Simulation summary

## Rh6Pd5 in P-1, face: (1 0 -1)
r2SCAN, with faces that a learned potential relaxed and DFT didn't results
E_form of a 5 nm particle from MLFF-relaxed slabs not re-relaxed in DFT: 0.366 eV/atom